{"formula": "Ga4SnSb2Se", "sg": "I-42m", "xc": "HSEsol", "volume of the conventional unit cell [Å³]": 433.4, "number of formula units Z": 2}